formula & symmetry & case & method & result \\
\hline
Zr3W2 & I4/mmm & - & PET-OMat-S (machine-learned potential) & minimum optical phonon frequency ω_min at the Γ point (imaginary modes negative) 61.27 cm^-1 \\
SnIn2MgBr6 & R3, no. 146 & 119Sn Mössbauer parameters & r²SCAN+rVV10 & δ(Sn) relative to CaSnO3 or SnO2 4.25 mm/s; quadrupolar splitting for Sn -0.14 mm/s; electric field gradient Vzz at Sn 1.73 ×10²¹ V/m²; quadrupole asymmetry parameter for tin 0.00 \\
OsMn2BiO8 & Cmmm, no. 65 & - & r²SCAN+U & absolute value of the nuclear quadrupole coupling constant of manganese 15.7 MHz; highest Mn NQR frequency 4.71 MHz \\
Ga4PdY & Cmcm, no. 63 & - & DFT-r2SCAN & ε2^inter(3 eV) 16; ε2^inter(5 eV) 6.3 \\